Compound  Symmetry  Method  Unit-cell volume (Z = 4) [Å³]
Ag2BrClF  C2/m  r²SCAN+rVV10  429.0